As measured, unstrained SiC (phase not stated) has an electron mobility of 400 cm²/(V s). At the PBEsol on HSE06 bands + SOC level, 2H-SiC (-1.5% biaxial strain in the (0001) plane) (remark: doubtful) shows an average electron mobility in the strained plane at 300 K of 1370 cm²/Vs.